DFT results

According to DFT (r2SCAN), Ti6Sb2S in No. 189 has a 3d orbital population per Ti atom (occupied states) of 3.1, a Ti 3d-band center vs. EF (occupied states) of -1.67 eV, a 5s orbital population per Sb atom (occupied states) of 1.5, a Sb 5s-band center vs. EF (occupied states) of -10.63 eV, a 5p orbital population per Sb atom (occupied states) of 3.8 and a Sb 5p-band center vs. EF (occupied states) of -4.02 eV.
At the DFT (r2SCAN) level, CuCoSnS4 in No. 74 shows a dimensionless Fröhlich hole–phonon coupling constant of 0.499, a binding energy of the hole polaron of 13 meV, a polaronic hole mass of 1.9 m₀ and an average ħω_LO of 25 meV.
According to r2SCAN+rVV10, ZnAl2GeN4 in No. 121 has an elastic shear modulus of 116 GPa and a tensile modulus of 293 GPa.
At the r2SCAN+rVV10 level, CsLaGeS4 in No. 11 shows a formation energy per atom of -1.6 eV atom⁻¹.